hexagonal Al5 Ba5 Pb1 in #187 / PBEsol+SOC / EPC constant λ 0.40 / partial λ of the lowest three phonon branches relative to λ_tot 17 % / critical temperature for superconductivity 0.17 K / superconducting critical temperature T_c (anisotropic calculation) 0.18 K / McMillan superconducting critical temperature 0.21 K / superconducting transition temperature from the Allen–Dynes formula 0.22 K
tetragonal Ge2 In1 Sm2 in #127 / DFT (r2SCAN) / EPC constant λ 0.54 / partial λ of the lowest three phonon branches relative to λ_tot 20 % / superconducting transition temperature neglecting 4f magnetic moments 1.2 K / superconducting transition temperature from an anisotropic calculation without 4f moments 1.4 K / superconducting transition temperature from the McMillan equation without 4f moments 1.3 K / superconducting T_c^AD with 4f magnetism ignored 1.4 K
tetragonal La1 Pd1 Si1 in #109 / DFT (r2SCAN) / EPC constant λ 0.71 / partial λ of the lowest three phonon branches relative to λ_tot 22 % / critical temperature for superconductivity 4.3 K / superconducting critical temperature T_c (anisotropic calculation) 4.6 K / McMillan superconducting critical temperature 4.7 K / superconducting transition temperature from the Allen–Dynes formula 4.9 K
trigonal Au1 Ge2 Pt1 Sc2 in #156 / PBEsol+SOC / EPC constant λ 0.28 / partial λ of the lowest three phonon branches relative to λ_tot 33 % / critical temperature for superconductivity 0.00 K / superconducting critical temperature T_c (anisotropic calculation) 0.00 K / Sommerfeld constant γ including the electron-phonon factor (1 + λ) 5.5 mJ/(K² mol of formula units) / DOS at E_F summed over both spin channels 0.31 per eV per atom
tetragonal Al2 Ga1 V1 in #139 / DFT (r2SCAN) / EPC constant λ 0.04 / partial λ of the lowest three phonon branches relative to λ_tot 19 % / critical temperature for superconductivity 0.00 K / superconducting critical temperature T_c (anisotropic calculation) 0.00 K / Sommerfeld constant γ including the electron-phonon factor (1 + λ) 1.1 mJ/(K² mol of formula units) / DOS at E_F summed over both spin channels 0.11 per eV per atom
Mg2PtAg in Fm-3m / DFT (r2SCAN) / EPC constant λ 0.25 / partial λ of the lowest three phonon branches relative to λ_tot 52 % / critical temperature for superconductivity 0.00 K / superconducting critical temperature T_c (anisotropic calculation) 0.00 K / Sommerfeld constant γ including the electron-phonon factor (1 + λ) 3.5 mJ/(K² mol of formula units) / DOS at E_F summed over both spin channels 0.30 per eV per atom
HoGa3 in Pm-3m / DFT (r2SCAN) / EPC constant λ 0.70 / partial λ of the lowest three phonon branches relative to λ_tot 36 % / superconducting transition temperature neglecting 4f magnetic moments 3.5 K / superconducting transition temperature from an anisotropic calculation without 4f moments 3.7 K / superconducting transition temperature from the McMillan equation without 4f moments 3.8 K / superconducting T_c^AD with 4f magnetism ignored 3.9 K
tetragonal Cd1 Ge2 Ho2 in #127 / DFT (r2SCAN) / EPC constant λ 0.28 / partial λ of the lowest three phonon branches relative to λ_tot 19 % / superconducting transition temperature neglecting 4f magnetic moments 0.00 K / superconducting transition temperature from an anisotropic calculation without 4f moments 0.00 K / Sommerfeld constant γ including the electron-phonon factor (1 + λ) 4.1 mJ/(K² mol of formula units) / DOS at E_F summed over both spin channels 0.27 per eV per atom
L12 TiPt3 / PBEsol+SOC / EPC constant λ 0.09 / partial λ of the lowest three phonon branches relative to λ_tot 26 % / critical temperature for superconductivity 0.00 K / superconducting critical temperature T_c (anisotropic calculation) 0.00 K / Sommerfeld constant γ including the electron-phonon factor (1 + λ) 2.4 mJ/(K² mol of formula units) / DOS at E_F summed over both spin channels 0.23 per eV per atom
Ta2GaC MAX phase / DFT (r2SCAN) / EPC constant λ 0.44 / partial λ of the lowest three phonon branches relative to λ_tot 19 % / critical temperature for superconductivity 0.69 K / superconducting critical temperature T_c (anisotropic calculation) 0.74 K / McMillan superconducting critical temperature 0.80 K / superconducting transition temperature from the Allen–Dynes formula 0.81 K
full-Heusler Ni2HfSn in #225 / DFT (r2SCAN) / EPC constant λ 0.52 / partial λ of the lowest three phonon branches relative to λ_tot 63 % / critical temperature for superconductivity 0.98 K / superconducting critical temperature T_c (anisotropic calculation) 1.0 K / McMillan superconducting critical temperature 1.1 K / superconducting transition temperature from the Allen–Dynes formula 1.1 K
hexagonal Mg3 Pd1 in #185 / DFT (r2SCAN) / EPC constant λ 0.35 / partial λ of the lowest three phonon branches relative to λ_tot 21 % / critical temperature for superconductivity 0.00 K / superconducting critical temperature T_c (anisotropic calculation) 0.00 K / Sommerfeld constant γ including the electron-phonon factor (1 + λ) 5.4 mJ/(K² mol of formula units) / DOS at E_F summed over both spin channels 0.42 per eV per atom